DFT results

Crystal; Space group; Method; Result; expt.
triclinic SnVO(PO4); P-1; r2SCAN+U; "constant-volume heat capacity (Cv, 50 K) 24.8 J/(mol K); constant-volume heat capacity (Cv, 100 K) 59.2 J/(mol K); constant-volume heat capacity (Cv, 200 K) 110.4 J/(mol K); constant-volume heat capacity (Cv, 298 K) 140.0 J/(mol K); constant-volume heat capacity (Cv, 600 K) 177.6 J/(mol K); constant-volume heat capacity (Cv, 1000 K) 190.4 J/(mol K)"; -
monoclinic Sc3NiZn2; P2/m; PBEsol+DMFT; electronic specific heat coefficient 10.554 mJ/(mol K²); -
rhombohedral CaPd4In2Ga; R-3m; r2SCAN; "energy above the convex hull 75 meV atom⁻¹; energy of cohesion 3.91 eV per atom; density of states at the Fermi energy 0.33 per eV per atom; unenhanced Sommerfeld coefficient γ 6.16 mJ/(mol K²); D_calc 8.81 g/cm^3"; -
monoclinic MgNb4Se8; C2/m; r2SCAN; "energy above the convex hull 58 meV atom⁻¹; energy of cohesion 4.72 eV per atom; density of states at the Fermi energy 0.04 per eV per atom; unenhanced Sommerfeld coefficient γ 1.2 mJ/(mol K²); D_calc 5.88 g/cm^3"; -
orthorhombic MnGa2SbO8; Cmmm; PBEsol+DMFT; electronic specific heat coefficient 26.65 mJ/(mol K²); -
rhombohedral BaSr7MnFe7O24; R3m; r2SCAN+U; "energy above the convex hull 16 meV atom⁻¹; density of states at the Fermi energy 0.14 per eV per atom; unenhanced Sommerfeld coefficient γ 13.2 mJ/(mol K²); D_calc 5.70 g/cm^3"; -
FeRuSb4; P2/m; r2SCAN; "energy above the convex hull 44 meV atom⁻¹; energy of cohesion 3.62 eV per atom; density of states at the Fermi energy 0.24 per eV per atom; unenhanced Sommerfeld coefficient γ 3.36 mJ/(mol K²); D_calc 8.44 g/cm^3; spin-orbit-corrected formation energy per atom -0.097 eV per atom"; -
parawollastonite (CaSiO3); P21/c; r2SCAN; "constant-volume heat capacity (Cv, 50 K) 10.0 J/(mol K); constant-volume heat capacity (Cv, 100 K) 33.0 J/(mol K); constant-volume heat capacity (Cv, 200 K) 66.0 J/(mol K); constant-volume heat capacity (Cv, 298 K) 85.0 J/(mol K); constant-volume heat capacity (Cv, 600 K) 110.0 J/(mol K); constant-volume heat capacity (Cv, 1000 K) 118.5 J/(mol K)"; CaSiO3 (β, wollastonite, triclinic, P-1): heat capacity = 85.24 J/(mol K) (298 K)
B20 cobalt monogermanide (CoGe); P2_13; r2SCAN; "vibrational entropy at 50 K 3.2 J/(mol K); vibrational entropy at 100 K 15.8 J/(mol K); vibrational entropy at 200 K 40.4 J/(mol K); vibrational entropy at 298 K 58.0 J/(mol K); vibrational entropy at 600 K 91.6 J/(mol K); vibrational entropy at 1000 K 116.6 J/(mol K)"; -
trigonal V2ZrS4Te2; P-3m1; PBEsol+DMFT; electronic specific heat coefficient 76.023 mJ/(mol K²); -
tetragonal Mg4Sn5; I4/mmm; r2SCAN; "energy above the convex hull 180 meV atom⁻¹; energy of cohesion 2.57 eV per atom; density of states at the Fermi energy 0.45 per eV per atom; unenhanced Sommerfeld coefficient γ 9.54 mJ/(mol K²); D_calc 5.27 g/cm^3; spin-orbit-corrected formation energy per atom 0.008 eV per atom"; -
VRhPd6; P4/mmm; PBEsol+DMFT; electronic specific heat coefficient 30.544 mJ/(mol K²); -